## Sr2NiO2ClI in I4mm
PBEsol results
remark: another spin order may be lower
net moment m per formula unit: 0.66 μB

## PrMnGe in No. 129
PBEsol results
remark: other calculations of this phase find no net moment
total spin moment: 4.13 μB/formula unit

## Co6TiSiGe5 in No. 183
PBEsol results
magnetic moment: 0.24 μB per formula unit

## CuCr2O7 in No. 15
r2SCAN+U results
magnetic moment: 1.0 μB per formula unit

## Pt5ZnAs in P4/mmm
r2SCAN+rVV10 results
net magnetic moment: 0.00 μB per formula unit

## Cd2Nb2O7 in Fd-3m
r²SCAN results
net magnetic moment: 0.00 μB per formula unit

## Nb5Ge3B in No. 62
r²SCAN results
net magnetic moment: 0.00 μB per formula unit

## SrNb2Se4 in Pmmn
r²SCAN results
net magnetic moment: 0.00 μB per formula unit

## NaTmO2 in No. 141
PBE results
remark: another spin order may be lower
net magnetic moment: 2.0 μB/formula unit

## La3IrSi in No. 26
PBE results
net moment: 0.00 μB/formula unit

## Sr5Si2N6 in No. 15
r²SCAN results
net magnetic moment: 0.00 μB per formula unit

## YFe8In4 in I4/mmm
r²SCAN results
total magnetic moment: 21.29 μB per formula unit

## Ca2InO(OH)3 in R3m
HSEsol results
net magnetic moment: 0.00 μB/formula unit

## K2TlTe6 in No. 44
r2SCAN+rVV10 results
net magnetic moment: 0.00 μB per formula unit

## FeCo5 in No. 123
r²SCAN results
total spin moment: 11.65 μB per formula unit

## MnSTe in No. 29
PBEsol results
remark: another spin order may be lower
net magnetic moment: 1.08 μB/formula unit

## PbSb2O6-type SrSb2O6 in No. 162
HSE06 results
total magnetic moment: 0.00 μB per formula unit

## YNiPdIn in No. 216
r²SCAN results
net magnetic moment: 0.00 μB/formula unit

## NaYbNiH4 in No. 107
r²SCAN results
remark: the magnetic order is undecided
net moment: 0.00 μB/formula unit

## FeInO3 in No. 160
r2SCAN+U results
total magnetic moment: 0.00 μB/formula unit

## LaTaO4 in No. 33
HSEsol results
net moment: 0.00 μB/formula unit

## MgSbF5 in No. 2
r2SCAN+rVV10 results
net magnetic moment: 0.00 μB/formula unit

## Pd7Ag2Hg3Te4 in P2/m
r2SCAN+rVV10 results
net magnetic moment: 0.00 μB/formula unit

## kagome FeSn in No. 191
r²SCAN results
magnetic moment: 2.39 μB/formula unit

## FeCu5PtNi in No. 38
PBEsol results
remark: another spin order may be lower
net moment: 3.56 μB/formula unit

## PbC2O4 in P-1
r2SCAN+rVV10 results
total spin moment per formula unit: 0.00 μB

## Li9Be2As2O2Cl3 in No. 139
SCAN results
net moment m per formula unit: 0.00 μB

## Ta2RuAu in No. 129
PBEsol results
magnetic moment: 0.00 μB/formula unit

## Tl8HfMo6O24 in No. 12
r²SCAN results
magnetic moment: 0.00 μB per formula unit

## Li2VF5 in C2/c
r2SCAN+U results
total magnetic moment: 0.00 μB/formula unit

## MnAuF6 in R-3
PBEsol results
remark: another spin order may be lower
net magnetic moment: 2.0 μB per formula unit

## FeNiCu2 in No. 119
PBEsol results
remark: another spin order may be lower
net magnetic moment: 3.39 μB per formula unit